Simulation summary

Pd5Sc4Y in P4/mmm, tetragonal was studied in r2SCAN meta-GGA (remark: metallic, and in good metals electrons carry most of the heat), where its electron thermal conductivity k_e at 300 K (WF law) equals 53 W/(m K), its B/G equals 2.85, its speed of sound (longitudinal) equals 4.87 km/s, its speed of sound (transverse waves) equals 2.38 km/s, its mean sound velocity v_m equals 2.67 km/s, its Θ_D equals 301 K and its minimum phonon thermal conductivity equals 0.76 W/(m K).

A neutral copper vacancy defect in alpha-copper(II) arsenate in P2_1/c, monoclinic (Wyckoff position 2a at (0, 0, 0), Cu-rich limit) was studied in r2SCAN meta-GGA, where its unrelaxed formation energy E_f equals 4.55 eV.

A barium vacancy defect in yavapaiite-type BaHfP2O8 (defect formation energy minimized over growth conditions) was studied in r²SCAN with HSE06 band edges, where its midgap formation energy equals -0.03 eV.

MoGa2MnO6 in C2/c, monoclinic was studied in r²SCAN+U, where its high-frequency edge of the phonon DOS equals 788 cm-1, its frequency of the uppermost LO branch as q → 0 equals 779 cm-1, its phonon band center equals 365 cm-1, its Debye temperature from the mean phonon frequency equals 700 K, its largest phonon band gap equals 8 cm-1 and its zero-point energy (ZPE) equals 67.8 meV atom⁻¹.

Within HSE06 hybrid DFT, the chlorine interstitial in a-O60La40 (remark: this method failed its lab check; a learned potential made the glass) is found to have a σ of ε(0/-1) − E_VBM over sites of 0.13 eV.

Within r2SCAN meta-GGA, Sn4Sr in Cmcm, orthorhombic is found to have a bare plasma frequency ω_pl of 5.44 eV, an rms electron group velocity at E_F of 8.21 ×10⁵ m/s, an electrical resistivity times electron MFP of 14.8 ×10⁻¹⁶ Ω m², a plasma frequency along the direction where it is lowest of 4.85 eV, a Drude plasma energy (maximum over directions) of 6.20 eV and a resistivity–mean free path product along the best axis of 12.0 ×10⁻¹⁶ Ω m².

LiAc2BiO6 in P21/c was studied in r2SCAN meta-GGA, where its energy separation ΔE to the next valence band equals 0.09 eV.

the Ag7Pd2 (10-10) surface in P-31m, trigonal (slab thickness = 12.8 Å) was studied in HSE06 hybrid DFT (remark: doubtful), where its near-Fermi-level density of states (DOS, window half-width ≈ 0.2 eV) equals 0.301 states/eV per atom.

Within HSE06 hybrid DFT, the Sn5AuP4 (100) surface in I4/mmm, tetragonal (slab thickness = 5.9 Å) (remark: doubtful: it includes the strain energy of another functional's geometry) is found to have a surface energy γ of 0.63 J/m2.

Within r2SCAN meta-GGA, Sc6CrS8 in I4/mmm is found to have a shear modulus of 59.6 GPa, a Young's modulus of 148 GPa, a transverse contraction ratio of 0.24, a density of 3.45 g/cm^3, a bulk modulus of elasticity of 93.7 GPa and a universal elastic anisotropy index of 0.64.

Within r2SCAN meta-GGA, Zn2Ag4La3 in C2/m, monoclinic is found to have a shear modulus of 18.5 GPa, a Young's modulus of 50.2 GPa, a transverse contraction ratio of 0.36, a density of 7.54 g/cm^3, a bulk modulus of elasticity of 52.0 GPa and a universal elastic anisotropy index of 0.54.

Within r²SCAN shifted to the HSE06 gap + SOC, ScYTl2Te4 in P2/m, monoclinic is found to have a refractive index along the b axis at 589 nm of 3.89, a n (λ = 589 nm, E at 8° to a) of 3.94 and a refractive index approximately perpendicular to (001) at a wavelength of 589 nm of 4.03.